Calculated properties

Task: estimate the PET-OMat-S (machine-learned potential) result for ReRuIr4 (P2/m).
Answer: volume of the unit cell 86.75 Å³ and number of atoms in the cell 6

Task: estimate the DFT (r2SCAN) result for TiVMoRuN2 (C2).
Answer: volume of the unit cell (12 atoms) 135.9 Å³

Q: What does GFN1-xTB (tight binding) give for SnC6Si (P3m1)?
A: The volume of the unit cell (8 atoms) is 70.79 Å³ and the volume per atom is 8.849 Å³.

Q: What does DFT (PBEsol) give for SrPSe3 (P21/c)?
A: The volume of the unit cell (20 atoms) is 518.8 Å³.

Task: estimate the DFT (PBEsol) result for Sc4InBiN2 (P-6m2).
Answer: volume of the unit cell (Z = 1) 136.0 Å³

Q: What does DFT (PBEsol) give for HfTaCo2 (Fm-3m)?
A: The volume of the unit cell (Z = 4) is 232.0 Å³.

Q: What does hybrid DFT (HSE06) give for BiOF (C2/m)?
A: The volume of the unit cell is 416.9 Å³ and the number of formula units Z is 8.

Q: What does PET-OMAD-S (machine-learned potential) give for La8Bi2As3PTe2 (C2/m)?
A: The volume of the unit cell is 999.7 Å³ and the number of atoms in the cell is 32.

Q: What does PBE+D3(BJ) give for In5GaSe6 (Cm)?
A: The volume of the unit cell (Z = 2) is 678.2 Å³ and the volume per atom is 28.26 Å³.

Task: estimate the DFT (r2SCAN) result for Ti8N9 (C2/m).
Answer: volume of the unit cell 333.9 Å³ and number of formula units Z 2

Task: estimate the DFT-LDA result for SrGeV2O8 (C2/m).
Answer: volume of the unit cell (Z = 2) 319.1 Å³

Task: estimate the r2SCAN+rVV10 result for Fe2Se2Cl15 (P-1).
Answer: volume of the unit cell (Z = 2) 1005 Å³

Q: What does r2SCAN+rVV10 give for Ba8NiRh2 (C2/m)?
A: The volume of the unit cell (Z = 2) is 995.1 Å³.

Task: estimate the r2SCAN0+SOC result for Ga2O6BrCl (R3m).
Answer: volume of the unit cell (hexagonal axes) 502.5 Å³ and number of formula units Z 3

Q: What does DFT (r2SCAN) give for Fr2GeAs2 (Ibam)?
A: The volume of the unit cell (Z = 4) is 781.7 Å³ and the volume per atom is 39.08 Å³.

Task: estimate the DFT (PBE) result for Er4Fe5Co3 (P-6m2).
Answer: volume of the unit cell (Z = 1) 186.6 Å³

Task: estimate the DFT-LDA result for Pt2ZnPb2 (P-3m1).
Answer: volume of the unit cell 104.3 Å³ and number of atoms in the cell 5

Q: What does TM give for ScPt2Sn (P63/mmc)?
A: The volume of the unit cell (8 atoms) is 147.5 Å³.

Q: What does B3LYP give for stannite-type Cu2ZnSiTe4?
A: The volume of the unit cell is 454.5 Å³, the number of atoms in the cell is 16 and the volume per atom is 28.41 Å³.

Q: What does DFT (PBEsol) give for C40 CrSi2 (P6222)?
A: The volume of the unit cell (Z = 3) is 104.9 Å³.

Task: estimate the DFT (r2SCAN) result for TiHfCN (P4/mmm).
Answer: volume of the unit cell 44.24 Å³, number of atoms in the cell 4 and volume per atom 11.06 Å³

Task: estimate the GAM result for Sn3N4 (Pnma).
Answer: volume of the unit cell (28 atoms) 384.9 Å³

Q: What does MACE-MPA-0 (machine-learned potential) give for Ga2AlP3 (Imm2)?
A: The volume of the unit cell is 250.3 Å³ and the number of formula units Z is 2.

Q: What does r2SCAN+SOC give for LiCuInAlS4 (I-4)?
A: The volume of the unit cell (16 atoms) is 325.4 Å³.